Simulation summary

[HSE06 hybrid DFT] MnCoBaOSe2 (P2_1/m): calculated smallest direct band-gap energy Eg,dir = 3.35 eV
[r2SCAN+U] SnFeF6 (P-1): calculated smallest direct band-gap energy Eg,dir = 1.90 eV
[HSE06 hybrid DFT] TiGeO3 (R-3): calculated smallest direct band-gap energy Eg,dir = 2.54 eV
[HSE06 hybrid DFT] LiLaO3H2 (P2_1): calculated smallest direct band-gap energy Eg,dir = 5.54 eV, crystallographic density Dx = 4.05 g/cc, energy above the lowest-energy combination of other phases = 25 meV/atom
[HSE06 hybrid DFT] LiAlF4 (C2/m): calculated smallest direct band-gap energy Eg,dir = 9.29 eV
[HSE06 hybrid DFT] RuScSr2O6 (C2/m): calculated smallest direct band-gap energy Eg,dir = 2.28 eV
[r2SCAN meta-GGA] CoBO3 (P2_1/c): calculated smallest direct band-gap energy Eg,dir = 1.51 eV
[HSE06 hybrid DFT] Cd3W4Se8Br6 (P312): calculated smallest direct band-gap energy Eg,dir = 1.91 eV